Calculated properties

BaSrRh4Sn2 intermetallic (P-6m2) | r2SCAN | energy above the hull (EAH) 53 meV/atom | cohesive energy 4.50 eV atom⁻¹ | N(EF) 0.60 per eV per atom | γ_band 11.28 mJ/(mol K²) | mass density 7.44 g/cm3 | spin-orbit-corrected formation energy per atom -0.486 eV atom⁻¹
zirconium rhodium silicide Zr2Rh5Si3 (Cmc21) | r2SCAN | energy above the hull (EAH) 48 meV/atom | cohesive energy 6.26 eV atom⁻¹ | N(EF) 0.46 per eV per atom | γ_band 10.9 mJ/(mol K²) | mass density 8.69 g/cm3